Computed values

Q: What does r²SCAN+rVV10 give for amorphous Si69Mg31 oxynitride with 64% N (remark: a learned potential made the glass)?
A: The S_vib(300 K) is 1.49 k_B per atom and the zero-point energy is 100 meV per atom.